Calculations on MoFeNiRh in I-4m2 with r2SCAN yield a bulk elastic modulus of 236 GPa.
With r2SCAN+rVV10, we obtain for Mg<sub>4</sub>Hg<sub>11</sub>NiS<sub>16</sub> in Fmm2 a bulk elastic modulus of 61 GPa.
Calculations on NH<sub>4</sub>AgAl<sub>2</sub>(NH<sub>3</sub>)F<sub>8</sub> in P1 with r2SCAN yield a bulk elastic modulus of 43 GPa.
In experiments on PbSe (Fm-3m), the bulk modulus is 54 GPa (cubic, from single-crystal elastic constants). With SevenNet-0 (machine-learned potential), we obtain for B1 lead(II) selenide a bulk elastic modulus of 41 GPa.
With r2SCAN, we obtain for GeIrSe in P2<sub>1</sub> a bulk elastic modulus of 147 GPa.
Calculations on LiIr<sub>2</sub>Ga<sub>2</sub>Sn in P6<sub>3</sub>/mmc with r2SCAN yield a bulk elastic modulus of 147 GPa.
Calculations on Ni<sub>2</sub>Si<sub>3</sub> in P6<sub>3</sub>/mmc with r2SCAN yield a bulk elastic modulus of 173 GPa.
Calculations on Sc<sub>3</sub>Ag<sub>2</sub>Al<sub>7</sub> in R-3m with r2SCAN yield a bulk elastic modulus of 98 GPa.
Calculations on Y4MgPdZn2 in R-3m with r2SCAN yield a bulk elastic modulus of 64 GPa.
Calculations on LaAg<sub>5</sub>Cd<sub>7</sub> in Imm2 with r2SCAN+rVV10 yield a bulk elastic modulus of 81 GPa.
Calculations on Cu<sub>3</sub>CrTe<sub>2</sub>S<sub>2</sub> in Cmm2 with r2SCAN yield a bulk elastic modulus of 38 GPa.
Calculations on CaCd2S3 in Imm2 with r2SCAN+rVV10 yield a bulk elastic modulus of 55 GPa.